formula; space group; functional; ε_inf; lattice contribution to the static dielectric constant; RI; birefringence; reflectivity below the band gap; electronic polarizability [Å³ per formula unit]
cubic Mg3Te4Zn; No. 215; r²SCAN and r²SCAN+rVV10; 5.57; 2.40; 2.36; 0.000; 0.164; 36.9